Computed values

With r²SCAN, we obtain for the 6H-SiC(000-1)–Cu2As interface a γ_int of 1.52 J/m2.